Simulation summary

gahnite (zinc aluminate); DFT (r2SCAN); rms displacement along one axis (O, 0 K): 4.8 pm; rms displacement along one axis (O, 300 K): 6.1 pm; rms displacement along one axis (Al, 0 K): 4.1 pm; rms displacement along one axis (Al, 300 K): 5.6 pm; rms displacement along one axis (Zn, 0 K): 3.8 pm; rms displacement along one axis (Zn, 300 K): 6.4 pm
epsilon-indium(II) selenide; DFT (r2SCAN); rms displacement along one axis (Se, 0 K): 4.6 pm; rms displacement along one axis (Se, 300 K): 12.1 pm; rms displacement along one axis (In, 0 K): 4.3 pm; rms displacement along one axis (In, 300 K): 12.7 pm
BeZn₃O₄ (Pmn2₁); DFT (r2SCAN); rms displacement along one axis (Be, 0 K): 5.9 pm; rms displacement along one axis (Be, 300 K): 7.5 pm; rms displacement along one axis (O, 0 K): 5.2 pm; rms displacement along one axis (O, 300 K): 7.4 pm; rms displacement along one axis (Zn, 0 K): 4.1 pm; rms displacement along one axis (Zn, 300 K): 7.8 pm
CuAu-ordered Ga₂SbAs (P-4m2); DFT (r2SCAN); rms displacement along one axis (Ga, 0 K): 4.4 pm; rms displacement along one axis (Ga, 300 K): 9.9 pm; rms displacement along one axis (As, 0 K): 4.1 pm; rms displacement along one axis (As, 300 K): 9.0 pm; rms displacement along one axis (Sb, 0 K): 3.7 pm; rms displacement along one axis (Sb, 300 K): 9.1 pm
Zn₂SrAs₂ (P-3m1); DFT (r2SCAN); rms displacement along one axis (Zn, 0 K): 4.9 pm; rms displacement along one axis (Zn, 300 K): 10.7 pm; rms displacement along one axis (As, 0 K): 4.1 pm; rms displacement along one axis (As, 300 K): 8.9 pm; rms displacement along one axis (Sr, 0 K): 4.3 pm; rms displacement along one axis (Sr, 300 K): 9.6 pm